{"formula": "chalcopyrite InGaP2", "sg": "I-42d", "case": "gap: HSE06, wavelength: 775, thickness: 500", "xc": "r²SCAN with independent particles and HSE06's gap, at long wavelengths", "independent-particle refractive index in the long-wavelength limit": 3.01, "long-wavelength birefringence in the independent-particle approximation": 0.017}